First-principles data

compound & space group & case & method & result \\
\hline
Zr$_{3}$InN & Pm-3m, No. 221 & - & DFT-PBE & average volume per atom 18.4 A^3/atom \\
indium oxide & P-4m2, No. 115 & lattice parameters set to Gd$_{2}$O$_{3}$ values & DFT (r2SCAN) & lowest zone-centre optic mode frequency (negative when imaginary) -163.8 1/cm \\
HfHg & P4/mmm, No. 123 & - & DFT (r2SCAN) & formation energy -0.09 eV per atom \\
CaZnAl & Imma, No. 74 & - & DFT (r2SCAN) & formation energy -0.33 eV per atom \\
ScCo$_{2}$Zn & Fm-3m, No. 225 & - & DFT (r2SCAN) & shear modulus μ 63 GPa; modulus of elasticity in tension 157 GPa \\
Y2CdZrO6 & P21/c & - & MACE-MPA-0 (machine-learned potential) & lowest zone-centre optic mode frequency (negative when imaginary) 42.07 1/cm \\
TiVF$_{6}$ & P312, No. 149 & - & r²SCAN+U & formation energy -3.43 eV per atom \\
epsilon-ZrH2 & I4/mmm & at 16 GPa & DFT-PBEsol & theoretical VBM–CBM gap 0.00 eV \\